Simulation summary

1. Cu2HfTe2Se [C2/m]: r2SCAN VBM-referenced center of mass of the occupied Te 5p partial DOS -3.34 eV, Se 4p orbital occupancy per atom 4.6, VBM-referenced center of mass of the occupied Se 4p partial DOS -3.90 eV
2. ordered K0.25Na0.25Li0.5BeSb0.5P0.5 [Cm]: PBEsol E_form -0.32 eV atom⁻¹
3. AgBi2CuO2Se2 [P-4m2]: r2SCAN shifted to the HSE06 gap calculated onset energy in excess of the band gap E_g 0.24 eV, photon energy at which the direct absorption coefficient reaches 10 μm⁻¹ 2.23 eV, coefficient of direct absorption for 589 nm light 4.3 per μm, ideal solar conversion efficiency of a 0.5 micron thick PV cell without phonon-assisted absorption 25.1 %
4. Cu2 Ru1 Sc2 [I4/mmm]: r2SCAN L* 76, color coordinate a* -3, b* coordinate in CIELAB colour space 7, C*_ab 8
5. Zr2Si on CdZnTe2(110): r2SCAN with HSE06 band edges (remark: this method failed its lab check) n-type Schottky barrier 0.65 eV, p-type Schottky barrier 0.83 eV
6. La2ZrZn [P4mm]: r2SCAN modulus of rigidity 28.1 GPa, Young's modulus 66.2 GPa, Poisson's ratio ν 0.18, density 6.64 g/cm3, bulk modulus B 34.0 GPa, Ranganathan–Ostoja-Starzewski anisotropy index 0.61
7. BaRu2B2 [I4/mmm]: r2SCAN electronic density of states at the Fermi level N(E_F) 0.48 per eV per atom
8. F7 Sr1 Ta1 [P21/m]: r2SCAN modulus of rigidity 31.2 GPa, Young's modulus 79.7 GPa, Poisson's ratio ν 0.27, density 5.66 g/cm3, bulk modulus B 58.5 GPa, Ranganathan–Ostoja-Starzewski anisotropy index 0.31
9. RbTaI6 [R-3m]: LMBJ electron effective mass 2.44 m0
10. 2H-NbTe2 [P63/mmc]: r2SCAN+rVV10 closest Nb–Te contact distance 2.81 angstrom
11. O6 Pd3 Sn1 [Cmmm]: r2SCAN electronic density of states at the Fermi level N(E_F) 0.35 per eV per atom
12. Br1 Mg1 O6 Tl1 [P312]: HSE06 volume 11.3 Å³ per atom